Nb2NiBi (P21/m) | hybrid DFT (HSE06) | D(E) averaged from about 0.2 eV below to about 0.2 eV above EF: 0.520 states/eV per atom